Simulation summary

crystal; space group; experiment; theory; remark; result
triclinic LaNiO4; P-1; -; r2SCAN+U; -; "D_calc 5.62 g/cm^3; energy relative to competing phases 169 meV per atom"
Mn4FeGa; C2/m; -; DFT-r2SCAN; -; "D_calc 7.16 g/cm^3; energy relative to competing phases 1 meV per atom; cohesion energy 3.51 eV atom⁻¹; density of states at the Fermi level 0.40 per eV per atom"
face-centered tetragonal indium; -; density 7.31 g/cm³ (face-centred tetragonal, 293 K); DFT-r2SCAN; -; D_calc 7.25 g/cm^3
2H-tungsten diselenide; -; density 9 g/cm³ (hexagonal); vdW-DF-cx; -; "D_calc 9.38 g/cm^3; energy relative to competing phases -564 meV per atom"
As30Ge20Se50 glass; -; -; r2SCAN+rVV10; a learned potential made the glass; material density 4.37 g/cm^3
SnPb2STe2; P-3m1; -; DFT-r2SCAN; -; "D_calc 7.296 g/cm^3; mean NN distance 3.099 angstrom; cell parameter a 4.452 angstrom; unit cell dimension c 10.88 angstrom; average Pb-site bond length (6 nearest neighbors) 3.137 angstrom"
monoclinic YScO4; Cm; -; DFT-r2SCAN; -; "D_calc 4.67 g/cm^3; energy relative to competing phases 76 meV per atom; cohesion energy 6.40 eV atom⁻¹"
Zn0.53Sn0.47O1.47 glass; -; -; r2SCAN+rVV10; a learned potential made the glass; "material density 6.235 g/cm^3; Young's modulus 117.708 GPa; mean coordination of the cations 5.156; mean bond length ⟨d⟩ 2.040 angstrom; ΔE_form -1.679 eV atom⁻¹"
cubic Al7Sr6O16; I-43d; -; DFT-r2SCAN; -; "D_calc 3.42 g/cm^3; energy relative to competing phases -7 meV per atom; cohesion energy 6.05 eV atom⁻¹; density of states at the Fermi level 0.08 per eV per atom"
La2MnZnAs2Se2; P-4m2; -; DFT-PBEsol; not the ground state; "D_calc 6.896 g/cm^3; mean NN distance 2.765 angstrom; cell parameter a 4.146 angstrom; unit cell dimension c 9.891 angstrom; average Se-site bond length (4 nearest neighbors) 2.931 angstrom"
amorphous In66Ga12Zn12Sn10 oxide; -; -; r2SCAN+rVV10; a learned potential made the glass; "material density 6.578 g/cm^3; Young's modulus 114 GPa; mean coordination of the cations 5.40; mean bond length ⟨d⟩ 2.102 angstrom; ΔE_form -1.79 eV atom⁻¹"
tetragonal CoNb4Si; P4/mcc; -; DFT-PBEsol; -; "D_calc 8.14 g/cm^3; energy relative to competing phases 28 meV per atom; density of states at the Fermi level 0.95 per eV per atom"